Simulation summary

With r²SCAN, we obtain for La8RhPd2 (No. 12) a formation energy relative to the convex hull of 36 meV/atom, a cohesive energy per atom of 4.56 eV/atom, a total density of states (TDOS) at E_F of 0.93 per eV per atom, an unenhanced Sommerfeld coefficient γ of 24.1 mJ/(mol K²) and a volumetric mass density of 6.61 g cm⁻³. Calculations on SrNiZnGa (R3m) with r²SCAN yield a formation energy relative to the convex hull of 36 meV/atom, a cohesive energy per atom of 3.04 eV/atom, a total density of states (TDOS) at E_F of 0.46 per eV per atom, an unenhanced Sommerfeld coefficient γ of 4.28 mJ/(mol K²) and a volumetric mass density of 5.57 g cm⁻³. With GGA-PBEsol, we obtain for ordered Sc0.5In0.25Al0.25N (No. 166) an isobaric heat capacity at 300 K of 38.90 J/(mol K), a S(298.15 K) of 33.78 J/(mol K), a static refractive index n(0) averaged over directions of 2.920 and a birefringence n_∥ − n_⊥ relative to the optic axis of -0.041. With r²SCAN, we obtain for FeCo4 (No. 87) a formation energy relative to the convex hull of 7 meV/atom, a cohesive energy per atom of 4.80 eV/atom, a total density of states (TDOS) at E_F of 0.73 per eV per atom, an unenhanced Sommerfeld coefficient γ of 8.55 mJ/(mol K²) and a volumetric mass density of 8.70 g cm⁻³. With r²SCAN, we obtain for ScVRu2 (No. 225) a formation energy relative to the convex hull of 21 meV/atom, a cohesive energy per atom of 5.82 eV/atom, a total density of states (TDOS) at E_F of 0.19 per eV per atom, an unenhanced Sommerfeld coefficient γ of 1.80 mJ/(mol K²) and a volumetric mass density of 8.48 g cm⁻³. Calculations on BaCo6As2 (No. 123) with PBEsol+DMFT yield an electronic heat capacity coefficient of 119.79 mJ/(mol K²). With PBEsol+DMFT, we obtain for 1T-vanadium diselenide (VSe2) (shear strain of +3% between the [1-100] and [11-20] directions) an electronic heat capacity coefficient of 12.120 mJ/(mol K²). With r²SCAN, we obtain for AuSn4 with Pt on 2 of 4 Au sites and In on 6 of 16 Sn sites a (V_compound − V_elements)/V_elements of -2.35 %, an energy of formation ΔE_f of -0.231 eV/atom and a ΔE vs. competing phases of 0.034 eV/atom. Calculations on YFe4Zn (No. 216) with r²SCAN yield a formation energy relative to the convex hull of 184 meV/atom, a cohesive energy per atom of 3.99 eV/atom, a total density of states (TDOS) at E_F of 0.52 per eV per atom, an unenhanced Sommerfeld coefficient γ of 7.32 mJ/(mol K²) and a volumetric mass density of 7.02 g cm⁻³. With r²SCAN, we obtain for Ba2EuNpO6 (P21/c) a formation energy relative to the convex hull of 0.0 meV/atom, a cohesive energy per atom of 6.06 eV/atom, a total density of states (TDOS) at E_F of 0.40 per eV per atom, an unenhanced Sommerfeld coefficient γ of 9.4 mJ/(mol K²), a volumetric mass density of 7.49 g cm⁻³ and a formation energy with SOC of -3.313 eV/atom. Calculations on Hf2Ti2BiSb (No. 107) with PBEsol+DMFT yield an electronic heat capacity coefficient of 10.134 mJ/(mol K²). With r²SCAN, we obtain for Sc2Pt2In3Ge (No. 8) a formation energy relative to the convex hull of 84 meV/atom, a cohesive energy per atom of 4.57 eV/atom, a total density of states (TDOS) at E_F of 0.25 per eV per atom, an unenhanced Sommerfeld coefficient γ of 4.64 mJ/(mol K²), a volumetric mass density of 9.47 g cm⁻³ and a formation energy with SOC of -0.749 eV/atom. With r²SCAN, we obtain for Y5RhIn4 (No. 123) a formation energy relative to the convex hull of 44 meV/atom, a cohesive energy per atom of 4.23 eV/atom, a total density of states (TDOS) at E_F of 0.45 per eV per atom, an unenhanced Sommerfeld coefficient γ of 10.7 mJ/(mol K²) and a volumetric mass density of 6.64 g cm⁻³. Calculations on Ta6W5Mo (No. 71) with r²SCAN yield a formation energy relative to the convex hull of 10 meV/atom, a cohesive energy per atom of 7.88 eV/atom, a total density of states (TDOS) at E_F of 0.75 per eV per atom, an unenhanced Sommerfeld coefficient γ of 21.4 mJ/(mol K²), a volumetric mass density of 17.35 g cm⁻³ and a formation energy with SOC of -0.114 eV/atom. Calculations on TaZn7 (Fm-3m) with r²SCAN yield a formation energy relative to the convex hull of 56 meV/atom, a cohesive energy per atom of 2.29 eV/atom, a total density of states (TDOS) at E_F of 0.24 per eV per atom, an unenhanced Sommerfeld coefficient γ of 4.48 mJ/(mol K²), a volumetric mass density of 8.97 g cm⁻³ and a formation energy with SOC of -0.005 eV/atom. Calculations on TaTiW2 (No. 123) with PBEsol+DMFT yield an electronic heat capacity coefficient of 12.036 mJ/(mol K²).